NbO2F (Cc); DFT (r2SCAN); unit-cell volume 237.0 Å³; number of formula units Z 4; volume per atom 14.81 Å³